Simulation summary

Crystal & Space group & Method & Remark & Harmonic mean of the directional hole effective masses [mₑ] \\
\hline
Cl4 In1 K2 Rb1 & P2/m, No. 10 & MVS & doubtful & 3.334 \\